Y6PtP2Se3 in C2/m | r2SCAN | formation energy relative to the convex hull 37 meV/atom | cohesive energy per atom 5.63 eV per atom | N(E_F) 0.47 per eV per atom | unrenormalized Sommerfeld coefficient γ_0 13.2 mJ/(mol K²) | mass density 5.96 g/cm³ | formation energy with SOC -1.897 eV per atom
Sr3Pd4Ge2 in C2/m | r2SCAN | formation energy relative to the convex hull 41 meV/atom | cohesive energy per atom 3.99 eV per atom | N(E_F) 0.49 per eV per atom | unrenormalized Sommerfeld coefficient γ_0 10.44 mJ/(mol K²) | mass density 6.50 g/cm³
TiHfCN in Pmm2 | PBEsol+DMFT (remark: doubtful: differences from other cells or methods may come from unequal k-meshes, smearings or other settings) | electronic heat capacity coefficient 6.648 mJ/(mol K²)
Si22.8Mg15.8O61.4 glass | r²SCAN+rVV10 (remark: a learned potential made the glass) | vibrational entropy at 300 K 1.77 k_B per atom | energy of zero-point motion 94.1 meV/atom
Hf2Ni2Au(100) in P4/mbm, film thickness 3.5 Å | PBEsol+DMFT | electronic heat capacity coefficient 13.285 mJ/(mol K²)
Ba2TmReO6 in Fm-3m | r2SCAN | formation energy relative to the convex hull 0.0 meV/atom | N(E_F) 0.40 per eV per atom | unrenormalized Sommerfeld coefficient γ_0 9.4 mJ/(mol K²) | mass density 8.37 g/cm³ | total magnetic moment without the 4f contribution 2 μB per formula unit | formation energy with SOC -2.961 eV per atom
CeAg2UO2Se2 in P4mm | r2SCAN | formation energy relative to the convex hull 114 meV/atom | cohesive energy per atom 5.24 eV per atom | N(E_F) 0.24 per eV per atom | unrenormalized Sommerfeld coefficient γ_0 4.48 mJ/(mol K²) | mass density 8.43 g/cm³ | formation energy with SOC -1.980 eV per atom
CaFeIrP2 in I-4m2 | r2SCAN | formation energy relative to the convex hull 81 meV/atom | cohesive energy per atom 4.94 eV per atom | N(E_F) 0.56 per eV per atom | unrenormalized Sommerfeld coefficient γ_0 6.65 mJ/(mol K²) | mass density 7.41 g/cm³ | formation energy with SOC -0.803 eV per atom
Pb3P4O13 in P-1 | r2SCAN | C_V at 50 K 98 J/(mol K) | C_V at 100 K 176 J/(mol K) | C_V at 200 K 274 J/(mol K) | C_V at 298 K 338 J/(mol K) | C_V at 600 K 434 J/(mol K) | C_V at 1000 K 472 J/(mol K)
Sc4AuGeC in Cmcm | r2SCAN | formation energy relative to the convex hull 81 meV/atom | cohesive energy per atom 5.21 eV per atom | N(E_F) 0.44 per eV per atom | unrenormalized Sommerfeld coefficient γ_0 7.35 mJ/(mol K²) | mass density 5.70 g/cm³ | formation energy with SOC -0.788 eV per atom
V2RhPt5 in Pbam | r2SCAN | formation energy relative to the convex hull 0.0 meV/atom | cohesive energy per atom 5.91 eV per atom | N(E_F) 0.92 per eV per atom | unrenormalized Sommerfeld coefficient γ_0 17.36 mJ/(mol K²) | mass density 16.81 g/cm³ | formation energy with SOC -0.504 eV per atom
amorphous Ge25Ga13Se62 | r²SCAN+rVV10 (remark: a learned potential made the glass) | vibrational entropy at 300 K 4.67 k_B per atom | energy of zero-point motion 28.3 meV/atom
SiSeS in P21/c | a learned potential, harmonic, at constant volume, without any electrons' part, on a structure that the potential relaxed and DFT didn't | lattice specific heat C_v at 298 K (harmonic phonons, ML potential) 62.7 J/(mol K)
Ba2AuGa7 in P4mm | r2SCAN | formation energy relative to the convex hull 6 meV/atom | cohesive energy per atom 3.28 eV per atom | N(E_F) 0.28 per eV per atom | unrenormalized Sommerfeld coefficient γ_0 6.7 mJ/(mol K²) | mass density 7.09 g/cm³ | formation energy with SOC -0.551 eV per atom
Hf3ZrH8 in I4/mmm | PBEsol | coefficient of linear expansion at 300 K averaged over the three principal axes 5.508 ppm/°C | Grüneisen parameter at 300 K 1.318 | heat capacity at constant pressure (300 K) 117.95 J/(mol K) | S(298.15 K) 155.3 J/(mol K)
La3Ru2Al3 in C2/m | r2SCAN | formation energy relative to the convex hull 75 meV/atom | cohesive energy per atom 4.87 eV per atom | N(E_F) 0.50 per eV per atom | unrenormalized Sommerfeld coefficient γ_0 9.52 mJ/(mol K²) | mass density 6.09 g/cm³
La4NiAl3 in Pmm2, on the lattice of La4NiGa3 | PBEsol+DMFT | electronic heat capacity coefficient 22.320 mJ/(mol K²)
La2Au3Si3 in Pmmn | r2SCAN | formation energy relative to the convex hull 2 meV/atom | cohesive energy per atom 4.81 eV per atom | N(E_F) 0.39 per eV per atom | unrenormalized Sommerfeld coefficient γ_0 7.44 mJ/(mol K²) | mass density 9.42 g/cm³ | formation energy with SOC -0.821 eV per atom
antifluorite Mg2Sn in Fm-3m | r2SCAN | C_V at 50 K 20.7 J/(mol K) | C_V at 100 K 47.1 J/(mol K) | C_V at 200 K 65.7 J/(mol K) | C_V at 298 K 70.5 J/(mol K) | C_V at 600 K 73.8 J/(mol K) | C_V at 1000 K 74.4 J/(mol K) [observed: heat capacity = 72.5 J/(mol K) (300 K)]
Ca2Mg(PO4)2·2H2O in P-1 | r2SCAN | C_V at 50 K 28 J/(mol K) | C_V at 100 K 104 J/(mol K) | C_V at 200 K 209 J/(mol K) | C_V at 298 K 274 J/(mol K) | C_V at 600 K 372 J/(mol K) | C_V at 1000 K 418 J/(mol K)
caesium hydrogen sulfate (CsHSO4) in P21/c | r2SCAN | C_V at 50 K 46.9 J/(mol K) | C_V at 100 K 66.5 J/(mol K) | C_V at 200 K 88.2 J/(mol K) | C_V at 298 K 106.4 J/(mol K) | C_V at 600 K 140.7 J/(mol K) | C_V at 1000 K 157.5 J/(mol K)
La3Fe2Ge4 in C2/m, +3.6% shear strain between [100] and [010] | PBEsol+DMFT | electronic heat capacity coefficient 25.074 mJ/(mol K²)
Mg5Au6Al in Immm | r2SCAN | formation energy relative to the convex hull 6 meV/atom | cohesive energy per atom 3.30 eV per atom | N(E_F) 0.26 per eV per atom | unrenormalized Sommerfeld coefficient γ_0 7.4 mJ/(mol K²) | mass density 10.68 g/cm³ | formation energy with SOC -0.591 eV per atom
Zr2GaGe3 in Amm2 | r2SCAN | formation energy relative to the convex hull 0.0 meV/atom | cohesive energy per atom 4.95 eV per atom | N(E_F) 0.26 per eV per atom | unrenormalized Sommerfeld coefficient γ_0 3.66 mJ/(mol K²) | mass density 7.18 g/cm³
Y2ScSb2 in P4/mbm | r²SCAN+rVV10 | formation energy relative to the convex hull 80 meV/atom | cohesive energy per atom 4.80 eV per atom | N(E_F) 0.55 per eV per atom | unrenormalized Sommerfeld coefficient γ_0 6.45 mJ/(mol K²) | mass density 5.85 g/cm³ | formation energy with SOC -1.100 eV per atom
Fe2Co2Al3Si in P4/mmm, +2% uniaxial strain along [001], other dimensions held | PBEsol+DMFT | electronic heat capacity coefficient 31.544 mJ/(mol K²)
NdRhSn in P-62m | r2SCAN (remark: 4f levels left out) | formation energy relative to the convex hull 0.0 meV/atom | N(E_F) 0.79 per eV per atom | unrenormalized Sommerfeld coefficient γ_0 5.58 mJ/(mol K²) | mass density 9.11 g/cm³ | formation energy with SOC -0.908 eV per atom
PtIn2-based alloy with site fractions of 1/7 Au on the Pt sublattice and 1/14 Al on the In sublattice | r2SCAN | (V_compound − V_elements)/V_elements -2.08 % | formation enthalpy -0.581 eV/atom | energy with respect to the most stable combination of other phases 0.012 eV/atom
Sr4Ti3O10 in I4/mmm | r²SCAN, harmonic, at constant volume | harmonic heat capacity C_V at 298 K (r2SCAN) 343 J/(mol K)
La2MgMnC in P4/mmm | r2SCAN | formation energy relative to the convex hull 45 meV/atom | cohesive energy per atom 4.23 eV per atom | N(E_F) 0.50 per eV per atom | unrenormalized Sommerfeld coefficient γ_0 5.85 mJ/(mol K²) | mass density 5.17 g/cm³
Li3PaPu2Te6 in C2/m | r²SCAN+rVV10 | formation energy relative to the convex hull 25 meV/atom | cohesive energy per atom 4.09 eV per atom | N(E_F) 0.81 per eV per atom | unrenormalized Sommerfeld coefficient γ_0 22.9 mJ/(mol K²) | mass density 7.00 g/cm³ | formation energy with SOC -1.213 eV per atom
Hg4SeS3 in Pmn21 | r²SCAN+rVV10 | C_V at 50 K 93.6 J/(mol K) | C_V at 100 K 140.0 J/(mol K) | C_V at 200 K 178.4 J/(mol K) | C_V at 298 K 189.6 J/(mol K) | C_V at 600 K 196.8 J/(mol K) | C_V at 1000 K 198.4 J/(mol K)